First-principles data

Q: What does DFT-r2SCAN give for CaMg2Ga4 (C2/c)?
A: The elastic modulus c11 is 128 GPa, the elastic modulus c12 is 33.3 GPa, the elastic modulus c13 is 27.7 GPa, the elastic modulus c22 is 78.3 GPa, the elastic modulus c23 is 33.4 GPa and the elastic modulus c33 is 89.6 GPa.